Compound  Symmetry  System  Theory  Result
tetragonal Sc$_2$Pd$_2$Sn  P4/mbm  -  DFT-r2SCAN  energy above the ground-state hull 0.0 meV atom⁻¹; atomisation energy per atom 4.80 eV/atom; total density of states (TDOS) at E$_F$ 0.59 per eV per atom; γ$_{bare}$ 6.95 mJ/(mol K²); crystal density 7.39 g/cm^3; ΔE$_f$ with SOC -0.897 eV/atom
Ca2Ir2Sn  C2/c  -  DFT-r2SCAN  energy above the ground-state hull 0.0 meV atom⁻¹; atomisation energy per atom 4.99 eV/atom; total density of states (TDOS) at E$_F$ 0.18 per eV per atom; γ$_{bare}$ 2.05 mJ/(mol K²); crystal density 8.64 g/cm^3; ΔE$_f$ with SOC -0.634 eV/atom
orthorhombic BaCuCrTe$_3$  Cmcm  -  r2SCAN+rVV10  energy above the ground-state hull 58 meV atom⁻¹; atomisation energy per atom 3.81 eV/atom; total density of states (TDOS) at E$_F$ 0.18 per eV per atom; γ$_{bare}$ 2.52 mJ/(mol K²); crystal density 6.44 g/cm^3; ΔE$_f$ with SOC -0.870 eV/atom
monoclinic Tl$_3$Br$_7$F  Cm  -  r2SCAN+rVV10  energy above the ground-state hull 79 meV atom⁻¹; atomisation energy per atom 2.38 eV/atom; total density of states (TDOS) at E$_F$ 0.23 per eV per atom; γ$_{bare}$ 5.9 mJ/(mol K²); crystal density 5.86 g/cm^3; ΔE$_f$ with SOC -0.693 eV/atom
VMoFe2  P4/mmm  (110) surface, 7.7 Å film  PBEsol+DMFT  electronic heat capacity coefficient 14.540 mJ/(mol K²)
tetragonal Fe$_2$CrCSn  P4/mmm  -  PBEsol+DMFT  electronic heat capacity coefficient 65.40 mJ/(mol K²)
cubic Hf$_2$MnRu  Fm-3m  keeping the Ta$_2$MnRu lattice  PBEsol+DMFT  electronic heat capacity coefficient 15.592 mJ/(mol K²)
tetragonal LaEuTe$_4$  P4mm  -  r2SCAN+rVV10  energy above the ground-state hull 0.0 meV atom⁻¹; atomisation energy per atom 4.28 eV/atom; total density of states (TDOS) at E$_F$ 0.72 per eV per atom; γ$_{bare}$ 10.26 mJ/(mol K²); crystal density 7.05 g/cm^3; ΔE$_f$ with SOC -1.505 eV/atom